Sr5Ca3Mn7FeO24 [Cm] was studied in r2SCAN+U, where its local magnetic moment on Fe equals 3.43 μ_B.
Within r2SCAN meta-GGA, FeNi2 [C2/m] is found to have a local magnetic moment on Fe of 3.03 μ_B.
rhombohedral CrF6W [#148] was studied in r2SCAN+U, where its local magnetic moment on Cr equals 2.36 μ_B and its local magnetic moment on W equals -1.51 μ_B.
tetragonal CrMn6N2Sn [#123] was studied in r2SCAN meta-GGA, where its local magnetic moment on Cr equals -2.45 μ_B.
Within r2SCAN meta-GGA, Eu3GdV4O16 [C222] is found to have a local magnetic moment on Gd of -6.88 μ_B.
Within r2SCAN+rVV10, monoclinic Cl8CsNaNp2 [#12] is found to have a local magnetic moment on Np of 3.67 μ_B.
Within r2SCAN+U, monoclinic Br6Cs2CuPu [#12] is found to have a local magnetic moment on Pu of 4.80 μ_B.
rhombohedral Mn4NbTi [#160] was studied in r2SCAN meta-GGA, where its local magnetic moment on Ti equals -0.69 μ_B and its local magnetic moment on Nb equals -0.54 μ_B.
Within r2SCAN+U+rVV10, CsTl2MoCl6 [P21/c] is found to have a local magnetic moment on Mo of 2.15 μ_B.
Ni3Rh3Ga [R-3] was studied in r2SCAN meta-GGA, where its local magnetic moment on Ni equals 0.82 μ_B and its local magnetic moment on Rh equals 0.50 μ_B.
Within r2SCAN meta-GGA, rhombohedral Cr3FeTi2 [#166] is found to have a local magnetic moment on Ti of -0.38 μ_B and a local magnetic moment on Fe of 2.08 μ_B.
LiEuSb [Pnma] was studied in r2SCAN+rVV10, where its local magnetic moment on Eu equals 6.89 μ_B and its local magnetic moment on Sb equals -0.07 μ_B.
Within r2SCAN meta-GGA, Mn2Co3Ge [Cmmm] is found to have a local magnetic moment on Ge of -0.06 μ_B.
Within r2SCAN+U, monoclinic CoNpO6Sr2 [#14] is found to have a local magnetic moment on Co of 2.57 μ_B and a local magnetic moment on Np of 1.13 μ_B.
orthorhombic GdZn3 [#63] was studied in r2SCAN meta-GGA, where its local magnetic moment on Gd equals 7.18 μ_B.
Within r2SCAN meta-GGA, tetragonal Fe7Ir [#123] is found to have a local magnetic moment on Ir of 0.73 μ_B.